When Pt9FeHf2 [P4/mmm, No. 123] is calculated with r2SCAN, the V_zz at the Fe nucleus is 0.82 ×10²¹ V/m² and the quadrupole asymmetry parameter for iron is 0.98. We ran r2SCAN on MoAg [Pm-3m] and found that its volume per atom is 16 Å³/atom.